First-principles data

formula	symmetry	method	result	measured
AlTaTiW	P4mm	DFT (r2SCAN)	energy above the convex hull 40 meV per atom; cohesive energy 6.30 eV per atom; DOS(E_F) 0.56 per eV per atom; bare Sommerfeld coefficient 5.24 mJ/(mol K²); density 11.11 g/cm^3; formation energy with SOC -0.241 eV per atom	-
Al4Ca2SnZn3	P-4m2	DFT (r2SCAN)	energy above the convex hull 63 meV per atom; cohesive energy 2.90 eV per atom; DOS(E_F) 0.20 per eV per atom; bare Sommerfeld coefficient 4.8 mJ/(mol K²); density 4.10 g/cm^3; formation energy with SOC -0.283 eV per atom	-
RhPtZn2	Fm-3m	DFT (r2SCAN)	energy above the convex hull 0.0 meV per atom; cohesive energy 4.10 eV per atom; DOS(E_F) 0.30 per eV per atom; bare Sommerfeld coefficient 2.80 mJ/(mol K²); density 13.06 g/cm^3; formation energy with SOC -0.563 eV per atom	-
InY4Zn	P4/mmm	DFT (r2SCAN)	energy above the convex hull 53 meV per atom; cohesive energy 3.72 eV per atom; DOS(E_F) 0.62 per eV per atom; bare Sommerfeld coefficient 8.70 mJ/(mol K²); density 5.33 g/cm^3	-
Fe4Sc2Si4Zr	Immm	DFT (r2SCAN)	energy above the convex hull 37 meV per atom; cohesive energy 5.22 eV per atom; DOS(E_F) 0.49 per eV per atom; bare Sommerfeld coefficient 12.6 mJ/(mol K²); density 5.28 g/cm^3	-
Mg2Rh2Zr	Cmmm	DFT (r2SCAN)	energy above the convex hull 92 meV per atom; cohesive energy 4.59 eV per atom; DOS(E_F) 0.42 per eV per atom; bare Sommerfeld coefficient 4.95 mJ/(mol K²); density 6.15 g/cm^3	-
Ge4Y3Zn2	C2/m	DFT (r2SCAN)	energy above the convex hull 70 meV per atom; cohesive energy 4.10 eV per atom; DOS(E_F) 0.36 per eV per atom; bare Sommerfeld coefficient 7.74 mJ/(mol K²); density 6.27 g/cm^3	-
Al3LaSc5	P63/mcm	DFT (r2SCAN)	energy above the convex hull 63 meV per atom; cohesive energy 4.18 eV per atom; DOS(E_F) 0.99 per eV per atom; bare Sommerfeld coefficient 21.06 mJ/(mol K²); density 3.62 g/cm^3	-
B6TaV4	Cmmm	DFT (r2SCAN)	energy above the convex hull 18 meV per atom; cohesive energy 6.67 eV per atom; DOS(E_F) 0.32 per eV per atom; bare Sommerfeld coefficient 8.4 mJ/(mol K²); density 7.50 g/cm^3; formation energy with SOC -0.870 eV per atom	-
Zn	P63/mmc	DFT (r2SCAN)	energy above the convex hull 9 meV per atom; cohesive energy 1.46 eV per atom; DOS(E_F) 0.19 per eV per atom; bare Sommerfeld coefficient 0.45 mJ/(mol K²); density 7.40 g/cm^3	Zn (distorted hcp, P63/mmc): density 7.14 g/cm³ (298 K); Zn (hcp, P63/mmc): cohesive energy 1.3 eV per atom (298 K); Zn (hexagonal, P63/mmc): Sommerfeld coefficient 0.63 mJ/(mol K²)
BiTe3Y4	I4/mmm	r²SCAN+rVV10	energy above the convex hull 18 meV per atom; cohesive energy 4.89 eV per atom; DOS(E_F) 0.51 per eV per atom; bare Sommerfeld coefficient 9.68 mJ/(mol K²); density 6.68 g/cm^3; formation energy with SOC -1.444 eV per atom	-
Ca5Mg2	R-3m	DFT (r2SCAN)	energy above the convex hull 40 meV per atom; cohesive energy 1.99 eV per atom; DOS(E_F) 0.89 per eV per atom; bare Sommerfeld coefficient 14.70 mJ/(mol K²); density 1.64 g/cm^3	-
HfNiP	Pnma	DFT (r2SCAN)	energy above the convex hull 47 meV per atom; cohesive energy 5.91 eV per atom; DOS(E_F) 0.44 per eV per atom; bare Sommerfeld coefficient 3.12 mJ/(mol K²); density 10.84 g/cm^3; formation energy with SOC -1.112 eV per atom	-
ErGeRh	Pnma	DFT (r2SCAN)	energy above the convex hull 0.0 meV per atom; DOS(E_F) 0.37 per eV per atom; bare Sommerfeld coefficient 2.64 mJ/(mol K²); density 10.43 g/cm^3	-
Au8In2Mn	Immm	DFT (r2SCAN)	energy above the convex hull 16 meV per atom; cohesive energy 3.40 eV per atom; DOS(E_F) 0.34 per eV per atom; bare Sommerfeld coefficient 8.8 mJ/(mol K²); density 14.94 g/cm^3; formation energy with SOC -0.184 eV per atom	-
Ge3Ru2Y3	Cmcm	DFT (r2SCAN)	energy above the convex hull 5 meV per atom; cohesive energy 5.42 eV per atom; DOS(E_F) 0.38 per eV per atom; bare Sommerfeld coefficient 7.20 mJ/(mol K²); density 7.10 g/cm^3	-
Sr2Rh12Ge7	P-6	DFT (r2SCAN)	energy above the convex hull 0.0 meV per atom; cohesive energy 5.22 eV per atom; DOS(E_F) 0.49 per eV per atom; bare Sommerfeld coefficient 24.4 mJ/(mol K²); density 9.50 g/cm^3	-
C15 Be2Nb	-	DFT (r2SCAN)	energy above the convex hull 20 meV per atom; cohesive energy 4.89 eV per atom; DOS(E_F) 0.46 per eV per atom; bare Sommerfeld coefficient 3.27 mJ/(mol K²); density 5.29 g/cm^3	density 5.279 g/cm³ (X-ray density)
CaMn2O6S2Sr4	P-4m2	DFT (r2SCAN)	energy above the convex hull 93 meV per atom; cohesive energy 5.15 eV per atom; DOS(E_F) 0.12 per eV per atom; bare Sommerfeld coefficient 4.3 mJ/(mol K²); density 4.36 g/cm^3	-
LaPd2Bi	Pmmn	DFT (r2SCAN)	energy above the convex hull 76 meV per atom; cohesive energy 4.41 eV per atom; DOS(E_F) 0.21 per eV per atom; bare Sommerfeld coefficient 2.00 mJ/(mol K²); density 10.12 g/cm^3; formation energy with SOC -0.772 eV per atom	-
YAg6Ge2	P4/mmm	DFT (r2SCAN)	energy above the convex hull 50 meV per atom; cohesive energy 3.42 eV per atom; DOS(E_F) 0.31 per eV per atom; bare Sommerfeld coefficient 6.57 mJ/(mol K²); density 8.72 g/cm^3	-
Ga4La3Ru4	I-43m	DFT (r2SCAN)	energy above the convex hull 29 meV per atom; cohesive energy 4.93 eV per atom; DOS(E_F) 0.70 per eV per atom; bare Sommerfeld coefficient 18.3 mJ/(mol K²); density 8.01 g/cm^3	-
beta-Al3Dy	R-3m	DFT (r2SCAN)	energy above the convex hull 8 meV per atom; DOS(E_F) 0.27 per eV per atom; bare Sommerfeld coefficient 2.56 mJ/(mol K²); density 5.31 g/cm^3	Al3Dy (phase not stated): density 5.267 g/cm³ (X-ray density)
Ag3FePd6	P21/m	DFT (r2SCAN)	energy above the convex hull 18 meV per atom; cohesive energy 3.88 eV per atom; DOS(E_F) 0.50 per eV per atom; bare Sommerfeld coefficient 11.8 mJ/(mol K²); density 10.97 g/cm^3	-